Calculated properties

[r²SCAN] ordered Sr0.5Ca0.5Mg0.5Zn0.5 in P4mm: interband contribution to ε2 at 3 eV = 5.2, interband contribution to ε2 at 5 eV = 2.4